DFT results

formula, symmetry, theory, result
SrAl₂S₄, Cccm, DFT-r2SCAN, total magnetic moment 0.00 μB/formula unit
cubic spinel MgV₂O₄, -, r²SCAN+rVV10, total spin moment 0.00 μB/formula unit
K3AgTe2, R-3c, DFT-r2SCAN, magnetic moment 0.00 μB/formula unit
MnFe₂B₄, Immm, DFT-r2SCAN, M_tot per f.u. 0.00 Bohr magnetons